[r2SCAN+rVV10] rhombohedral CrSiSe3 in R-3, No. 148: S_vib(50 K) = 14.0 J/(mol K), S_vib(100 K) = 48.0 J/(mol K), S_vib(200 K) = 107.5 J/(mol K), S_vib(298 K) = 150.5 J/(mol K), S_vib(600 K) = 232.5 J/(mol K), S_vib(1000 K) = 295.0 J/(mol K)
[r2SCAN] tetragonal HfGeO4 in I4_1/amd, No. 141: S_vib(50 K) = 5.4 J/(mol K), S_vib(100 K) = 24.6 J/(mol K), S_vib(200 K) = 70.2 J/(mol K), S_vib(298 K) = 109.2 J/(mol K), S_vib(600 K) = 195.6 J/(mol K), S_vib(1000 K) = 267.6 J/(mol K)
[r2SCAN] CaPdIn in Pnma: S_vib(50 K) = 16.8 J/(mol K), S_vib(100 K) = 48.6 J/(mol K), S_vib(200 K) = 93.6 J/(mol K), S_vib(298 K) = 122.1 J/(mol K), S_vib(600 K) = 173.7 J/(mol K), S_vib(1000 K) = 211.8 J/(mol K)
[r2SCAN] orthorhombic BaSrSi in Pnma, No. 62: S_vib(50 K) = 25.2 J/(mol K), S_vib(100 K) = 58.8 J/(mol K), S_vib(200 K) = 104.1 J/(mol K), S_vib(298 K) = 132.6 J/(mol K), S_vib(600 K) = 183.9 J/(mol K), S_vib(1000 K) = 222.0 J/(mol K)
[r2SCAN] CaRuO4 in I41/amd: S_vib(50 K) = 12.6 J/(mol K), S_vib(100 K) = 44.4 J/(mol K), S_vib(200 K) = 102.6 J/(mol K), S_vib(298 K) = 146.4 J/(mol K), S_vib(600 K) = 237.0 J/(mol K), S_vib(1000 K) = 309.6 J/(mol K)
[r2SCAN] cubic Y3Sb5O12 in I-43m, No. 217: S_vib(50 K) = 38 J/(mol K), S_vib(100 K) = 130 J/(mol K), S_vib(200 K) = 312 J/(mol K), S_vib(298 K) = 458 J/(mol K), S_vib(600 K) = 766 J/(mol K), S_vib(1000 K) = 1012 J/(mol K)
[r2SCAN] tetragonal AgZn2MnSe4 in I-42m, No. 121: S_vib(50 K) = 53.6 J/(mol K), S_vib(100 K) = 129.6 J/(mol K), S_vib(200 K) = 242.4 J/(mol K), S_vib(298 K) = 316.8 J/(mol K), S_vib(600 K) = 452.8 J/(mol K), S_vib(1000 K) = 554.4 J/(mol K)
[r2SCAN] Gd3AlVS7 in P63: S_vib(50 K) = 35 J/(mol K), S_vib(100 K) = 109 J/(mol K), S_vib(200 K) = 248 J/(mol K), S_vib(298 K) = 352 J/(mol K), S_vib(600 K) = 548 J/(mol K), S_vib(1000 K) = 698 J/(mol K)